{"formula": "sodalite-type Ca4Al6O13", "case": "temperature: 300, mass of: Ca, mass: 114.3", "xc": "Boltzmann equation in r2SCAN, with Ca's mass set to 114.3", "mean relative phonon linewidth at 300 K (BTE, r2SCAN, one element's mass changed) [%]": 1.46, "four-phonon scattering fraction for heat-carrying modes at 300 K from the Boltzmann transport equation with r2SCAN and an altered atomic mass for one element [%]": 7.7}
{"formula": "InV2O5", "sg": "C2/c", "case": "temperature: 300, grain: 50, mass of: In, mass: 51.0", "xc": "Boltzmann equation in r2SCAN, with In's mass set to 51", "mean relative phonon linewidth at 300 K (BTE, r2SCAN, one element's mass changed) [%]": 2.05, "relative coherence contribution to the lattice thermal conductivity at 300 K (BTE, r2SCAN, one element's mass changed) [%]": 8.52, "four-phonon scattering fraction for heat-carrying modes at 300 K from the Boltzmann transport equation with r2SCAN and an altered atomic mass for one element [%]": 4.1, "mean free path Λ50 at which the normalized cumulative κ_lat reaches 0.5 (r²SCAN BTE, one element's mass modified, T = 300 K) [nm]": 28.5}